Crystal; Space group; Case; Theory; Result; expt.
BF6K2; Cm; -; HSE06 hybrid DFT; computed band gap E_g 4.67 eV; -
Mn2O8SnSr2; C2/m; evaluated at temperature T = 600 K; r²SCAN+U; "phonon thermal conductivity along the a axis 4.5 W/m-K; lattice thermal conductivity along [010] 4.9 W/m-K; κ_L,c 6.7 W/m-K"; -
epsilon-Bi2O3; Pccn; -; r2SCAN meta-GGA; E_form -1.28 eV atom⁻¹; Bi2O3 (P21/c): formation enthalpy -577 kJ/mol (298 K)
Pt2Rh7; P-31m; -; r2SCAN meta-GGA; "stiffness matrix element C11 495 GPa; stiffness matrix element C12 185 GPa; stiffness matrix element C13 164 GPa; stiffness matrix element C33 511 GPa; stiffness matrix element C44 131 GPa; stiffness matrix element C15 29.9 GPa"; -